First-principles data

Within PBE activation and segregation energies in a Korhonen-type stress, solute and void model, Cu_(1−x)Zr_x (x = 0.23%) with 60 nm crystallites and Σ5(310) grain boundaries is found to have a log10 of the lifetime in hours of 6.34.

Within PBE activation and segregation energies in a Korhonen-type stress, solute and void model, Cu–0.09% Ta with a grain size of 200 nm and Σ5(100) twist grain boundaries is found to have a log10 of the lifetime in hours of 4.51.

Within PBE activation and segregation energies in a Korhonen-type stress, solute and void model, Cu with 0.15% Nb, 120 nm grains and Σ5(310) boundaries is found to have a log10 of the lifetime in hours of 6.42.